Computed values

vdW-DF-C09 gives LiOTl (Pmmn, No. 59) (remark: doubtful: it includes the strain energy of another functional's geometry) a formation energy of -1.32 eV/atom.

r2SCAN+D3(BJ) gives B3GaN2Sb2 (Imm2, No. 44) a formation energy of 0.43 eV/atom.

r2SCAN+rVV10 predicts that rocksalt CNb (Fm-3m, No. 225) has a formation energy of -0.67 eV/atom. In the lab, it shows a formation enthalpy of -33.2 kcal/mol, or -0.72 eV/atom (298 K).

DFT-r2SCAN predicts that BiCs2I6In (R-3, No. 148) has a formation energy of -1.21 eV/atom.

r2SCAN+rVV10 predicts that Ag2HgSSe3Sn (Cm, No. 8) has a formation energy of -0.27 eV/atom.

DFT-r2SCAN predicts that CaCdF6Rb (Imma, No. 74) has a formation energy of -2.85 eV/atom.

DFT-r2SCAN predicts that FeO6SbSr (P312, No. 149) has a formation energy of -1.89 eV/atom.

r2SCAN+rVV10 predicts that C10H17N3O4 (P21, No. 4) has a formation energy of -0.39 eV/atom.